Formula, Symmetry, Case, Theory, Result
V6Mo5Cr, Cmmm, -, DFT-r2SCAN, energy above hull (E_hull) 24 meV per atom; atomization energy per atom 5.06 eV per atom; DOS(EF) 0.62 per eV per atom; unrenormalized Sommerfeld coefficient γ0 17.4 mJ/(mol K²); ρ_calc 8.23 g/cm^3
BaZn, Pm-3m, -, DFT-r2SCAN, energy above hull (E_hull) 31 meV per atom; atomization energy per atom 1.91 eV per atom; DOS(EF) 0.72 per eV per atom; unrenormalized Sommerfeld coefficient γ0 3.40 mJ/(mol K²); ρ_calc 4.96 g/cm^3
Co3Ga2B2, Cmmm, -, PBEsol+DMFT, Sommerfeld coefficient 13.398 mJ/(mol K²)
Sr2ZnAl3, Cm, -, DFT-r2SCAN, energy above hull (E_hull) 13 meV per atom; atomization energy per atom 2.93 eV per atom; DOS(EF) 0.37 per eV per atom; unrenormalized Sommerfeld coefficient γ0 5.28 mJ/(mol K²); ρ_calc 3.61 g/cm^3
Y2Cu3AgAl4, P-4m2, -, DFT-r2SCAN, energy above hull (E_hull) 50 meV per atom; atomization energy per atom 4.14 eV per atom; DOS(EF) 0.44 per eV per atom; unrenormalized Sommerfeld coefficient γ0 10.3 mJ/(mol K²); ρ_calc 5.48 g/cm^3
AgAl, R-3m, -, DFT-r2SCAN, energy above hull (E_hull) 18 meV per atom; atomization energy per atom 3.26 eV per atom; DOS(EF) 0.25 per eV per atom; unrenormalized Sommerfeld coefficient γ0 1.20 mJ/(mol K²); ρ_calc 6.77 g/cm^3
Cu6InP3, Pmm2, -, "PET-MAD, harmonic, at constant volume, on a structure that the potential relaxed and DFT didn't", harmonic heat capacity at 298 K by a learned potential 231 J/(mol K)
Zr3VSe8, R-3m, "isolated sheet, 2 layers", PBEsol+DMFT, Sommerfeld coefficient 40.22 mJ/(mol K²)
ZnAl2GeN4, Pmn2_1, -, first-order quasi-harmonic phonons in HSE06 (with r2SCAN's k-mesh correction), "mean linear thermal expansivity αV/3 at 300 K from HSE06 3.6 ppm/°C; HSE06 mean CLTE, 300 K to 1000 K 5.3 ppm/°C; HSE06-calculated mean Grüneisen constant at 300 K 0.86; thermal pressure coefficient γV at 300 K calculated with HSE06 2.12 MPa/K; KR (300 K, HSE06) 194.3 GPa; constant-pressure heat capacity Cp at 300 K (HSE06) 130.4 J/(mol K)"
Ta3TiMn8In4, Pm-3m, -, PBEsol+DMFT, Sommerfeld coefficient 184.3 mJ/(mol K²)
Sr4Sb6O19, I23, -, DFT-r2SCAN, Cv (T = 50 K) 93 J/(mol K); Cv (T = 100 K) 229 J/(mol K); Cv (T = 200 K) 429 J/(mol K); Cv (T = 298 K) 542 J/(mol K); Cv (T = 600 K) 667 J/(mol K); Cv (T = 1000 K) 702 J/(mol K)
Ir2FeAl, P4/mmm, -, DFT-r2SCAN, energy above hull (E_hull) 29 meV per atom; atomization energy per atom 6.23 eV per atom; DOS(EF) 0.27 per eV per atom; unrenormalized Sommerfeld coefficient γ0 2.56 mJ/(mol K²); ρ_calc 14.36 g/cm^3; SOC-corrected formation energy -0.583 eV per atom
NbNiCo4, F-43m, on the lattice of NbRhCo4, PBEsol+DMFT, Sommerfeld coefficient 77.52 mJ/(mol K²)
Ti4GaSi, I422, -, PBEsol+DMFT, Sommerfeld coefficient 14.598 mJ/(mol K²)
Y3VO6, R-3, -, r2SCAN+U, Cv (T = 50 K) 22 J/(mol K); Cv (T = 100 K) 76 J/(mol K); Cv (T = 200 K) 159 J/(mol K); Cv (T = 298 K) 199 J/(mol K); Cv (T = 600 K) 235 J/(mol K); Cv (T = 1000 K) 244 J/(mol K)
RbUO3Cl, P21/m, -, DFT-r2SCAN, Cv (T = 50 K) 46.2 J/(mol K); Cv (T = 100 K) 81.6 J/(mol K); Cv (T = 200 K) 112.2 J/(mol K); Cv (T = 298 K) 126.6 J/(mol K); Cv (T = 600 K) 142.2 J/(mol K); Cv (T = 1000 K) 146.4 J/(mol K)